Calculated properties

Calculations on holes in the valence band of Ag3PSe4 (Pmn21, #31) with HSE06+SOC yield a thermopower at 600 K for a doping level of 1e+18 cm⁻³ of 694 μV K⁻¹, a thermopower at 600 K for a doping level of 1e+19 cm⁻³ of 496 μV K⁻¹, a thermopower at 600 K for a doping level of 1e+20 cm⁻³ of 300 μV K⁻¹ and a thermopower at 600 K for a doping level of 1e+21 cm⁻³ of 117 μV K⁻¹.
With LDA (VWN), we obtain for Cr (Im-3m, #229) an electronic DOS in a window of about ±0.4 eV centered on the Fermi energy of 0.782 states/eV per atom.